Simulation summary

- YAlGe (space group No. 63): DFT (r2SCAN) a-axis plasma energy 4.8 eV, ω_p (E ∥ b) 3.4 eV, Drude plasma energy ħω_p in the c direction 4.2 eV
- TiCu6Al6 (space group No. 71): DFT (r2SCAN) occupation n_3d per Ti atom 3.0, centre of gravity of the occupied Ti 3d states with respect to the Fermi energy -1.45 eV, occupation n_3d per Cu atom 9.7, centre of gravity of the occupied Cu 3d states with respect to the Fermi energy -3.97 eV, occupation n_3p per Al atom 2.5, centre of gravity of the occupied Al 3p states with respect to the Fermi energy -4.00 eV
- Sn2SiGeN4 (space group No. 8): DFT (r2SCAN) average distance from Ge to its 4 nearest neighbors 1.876 Å, average distance from Si to its 4 nearest neighbors 1.764 Å
- RbAgHfTeSe2 (space group No. 11): r2SCAN+rVV10 average net Bader charge per Rb atom 0.80 e, average net Bader charge per Ag atom 0.08 e, average net Bader charge per Hf atom 2.05 e, average net Bader charge per Te atom -0.70 e, average net Bader charge per Se atom -1.12 e
- ZnTe/Hg0.0625Zn0.875Cd0.0625Te heterostructure on a (001) ZnTe substrate: HSE06 with spin–orbit coupling conduction band step from ZnTe to Hg0.0625Zn0.875Cd0.0625Te -0.204 eV, valence band step from Hg0.0625Zn0.875Cd0.0625Te to ZnTe -0.0769 eV, computed energy gap of ZnTe 1.99 eV, computed energy gap of Hg0.0625Zn0.875Cd0.0625Te 1.71 eV
- CaLaNi2Ga4 (space group Amm2): DFT (r2SCAN) N(E_F) 0.52 per eV per atom
- Cs4Cl3F (space group Cmmm): r2SCAN+rVV10 shifted to the HSE06 gap refractive index in the long-wavelength limit 1.58, ε_∞ 2.49, optical constant n at 589 nm 1.59, long-wavelength birefringence 0.004, optical anisotropy Δn (589 nm) 0.004, V_d 51
- MoSi2N4 (space group No. 160): r2SCAN+rVV10 D_calc 4.81 g/cm3, energy above the convex hull of competing phases -57 meV per atom, E_coh 6.13 eV/atom
- RbKCdPb (space group No. 40): DFT (r2SCAN) Cd–Pb nearest-neighbor distance 2.85 Å, K–Pb nearest-neighbor distance 3.82 Å, Rb–Pb nearest-neighbor distance 3.85 Å
- 15R-ZnS (space group R3m): DFT (r2SCAN) sum of the elastic compliance constants s11 and s12 at 0 K 6.31 1/TPa, elastic compliance S13 at 0 K -1.86 1/TPa, elastic compliance S33 at 0 K 7.83 1/TPa
- Y2Ti4In3C3 (space group No. 15): DFT (r2SCAN) N(E_F) 0.37 per eV per atom
- amorphous La0.75Mg0.25O1.12N0.17: r2SCAN+rVV10 (remark: a learned potential made the glass; this method failed its lab check; its conductivities tend to be low) Allen-Feldman thermal conductivity at 600 K 0.822 W/m-K
- Ca2OsBiO6 (space group R-3), -1% biaxial strain in the (0001) plane: DFT (PBEsol) largest atomic spin magnetic moment 1.918 μ_B, E_strain -0.057 meV per atom, avg. in-plane stress (+ = tension) -2.753 GPa
- La2LuAlO6 (space group P21/c): r2SCAN+D3(BJ)-ATM average electronic part of the relative permittivity 4.405, orientationally averaged refractive index in the long-wavelength limit 2.099
- C20H31N8O11V3Zn2 (space group No. 1): r2SCAN+rVV10 elastic constant C44 10.3 GPa, elastic constant C55 12.2 GPa, elastic constant C66 6.6 GPa, elastic constant C14 -2.2 GPa, elastic constant C15 0.1 GPa, elastic constant C16 -3.1 GPa
- Al2WO6 (space group No. 162): hybrid DFT (HSE06) cell volume per atom 9.3 A^3/atom
- LaPtCuAl2 (space group No. 129): DFT (r2SCAN) spectral width of the indefinite-permittivity range 0.00 eV, mean imaginary part of the interband dielectric function from 800 to 2500 nm 37
- Y2Co3Al (space group No. 194): DFT (r2SCAN) spectral width of the indefinite-permittivity range 0.00 eV, mean imaginary part of the interband dielectric function from 800 to 2500 nm 44
- K2SnS3 (space group No. 2): r2SCAN+rVV10 elastic shear modulus 9.4 GPa, elastic modulus (E) 24.4 GPa, negative ratio of transverse to axial strain 0.29, D_calc 2.78 g/cm3, bulk modulus (K) 19.0 GPa, universal elastic anisotropy (A_U) 1.4
- NiRu3P8 (space group P2/m): DFT (r2SCAN) ħω_p (intraband, unscreened) 2.50 eV, smallest principal Drude plasma energy ħω_p 1.45 eV, total solar absorptance of an opaque surface 58 %, T_lum (film thickness 10 nm) 28 %, spectral width of the indefinite-permittivity range 0.00 eV, mean imaginary part of the interband dielectric function from 800 to 2500 nm 8.0
- NaCoAsO4 (space group No. 148): r2SCAN+U electron DOS mass m_de 0.28 mₑ, effective density of states for electrons at T = 300 K 3.8e+18 per cm³, spacing of the two lowest conduction bands in the spin channel of the CBM 1.68 eV, opposite-spin CB edge relative to the overall CB minimum 0.19 eV, m_h 15 mₑ, hole DOS mass m_dh 14 mₑ
- Sn3As2Te2S4 (space group R-3m), holes: HSE06 with spin–orbit coupling thermopower at 300 K for a doping level of 1e+18 cm⁻³ 410 μV K⁻¹, thermopower at 300 K for a doping level of 1e+19 cm⁻³ 265 μV K⁻¹, thermopower at 300 K for a doping level of 1e+20 cm⁻³ 94 μV K⁻¹
- ScGe/GaN(10-10) Schottky contact: DFT (r2SCAN) interfacial energy γ 0.90 J m-2
- Pb2Mn3O8 (space group C2/m): r2SCAN+U+rVV10 occupation n_2p per O atom 4.9, occupied O 2p band centre relative to the VBM -3.37 eV
- Fe3Ni13 (space group No. 229): DFT (r2SCAN) largest site-resolved magnetic moment 3.16 μ_B, saturation magnetization 1.25 T, spin polarization ratio at the Fermi energy (absolute value) 61 %, magnetic energy difference ΔE = E_other − E_FM (lowest-energy other order) 66 meV per magnetic atom
- V5Al2C3 (space group No. 166): DFT (r2SCAN) formation energy from the elements -0.60 eV/atom
- SnTeSe4 (space group No. 12): HSE06 with spin–orbit coupling undoped electrical conductivity normalised by relaxation time τ (third principal axis, 300 K) 0.00016 ×10¹⁸ per Ω m s, undoped electrical conductivity normalised by relaxation time τ (third principal axis, 600 K) 0.046 ×10¹⁸ per Ω m s, undoped electrical conductivity normalised by relaxation time τ (third principal axis, 900 K) 0.39 ×10¹⁸ per Ω m s
- Y5Sc4In4 (space group No. 87): DFT (r2SCAN) (remark: elastically unstable) elastic constant C11 59.7 GPa, elastic constant C12 53.9 GPa, elastic constant C13 48.1 GPa, elastic constant C33 91.0 GPa, elastic constant C44 52.0 GPa, elastic constant C66 37.5 GPa
- KTlBeCl4 (space group No. 11): r2SCAN with spin–orbit coupling valence-band spin splitting 0.00 meV, VB spin-splitting coefficient α 0.00 eV Å, CB spin splitting 0.00 meV, spin-splitting strength α in the conduction band 0.00 eV Å
- LuTaO4 (space group No. 36): HLE16 (remark: doubtful) hole effective mass m_h* harmonically averaged over directions 2.639 mₑ
- BaCeAgSeS2 (space group Cmcm): r2SCAN+rVV10 energy above the ground-state hull 12 meV per atom, E_coh 4.96 eV/atom, D_calc 5.46 g/cm3
- Pb2ZnF6 (space group No. 139): DFT (PBEsol) formation energy from the elements -2.31 eV/atom